formula & symmetry & theory & result \\
\hline
orthorhombic ZnSiN$_{2}$ & - & AM05 & unit-cell volume (16 atoms) 164.2 Å³ \\
trigonal La$_{2}$GeBr$_{2}$ & P$\bar{3}$m1, #164 & r²SCAN+D3(BJ) & unit-cell volume (5 atoms) 166.4 Å³ \\
orthorhombic Sc$_{3}$Ge$_{4}$ & Cmcm, #63 & MACE-MPA-0 (machine-learned potential) & cell volume 535.7 Å³; number of formula units Z 4; volume per atom 19.13 Å³ \\
B20 CoSi & - & r2SCAN & unit cell volume 84.00 Å³; number of atoms in the cell 8 \\
orthorhombic HfPd$_{2}$Au & Fmmm, #69 & r2SCAN & volume of the conventional unit cell (16 atoms) 263.6 Å³ \\
monoclinic CuSiS$_{2}$Se & C2/m, #12 & rev-vdW-DF2 & unit-cell volume (Z = 4) 412.9 Å³; volume per atom 20.65 Å³ \\
CrB2 & P63/mmc & r²SCAN-L & conventional cell volume 93.51 Å³; number of formula units Z 4; volume per atom 7.792 Å³ \\
Ca2FeSbO6 & P21/m & PBE+U & conventional cell volume 241.8 Å³; number of atoms in the cell 20 \\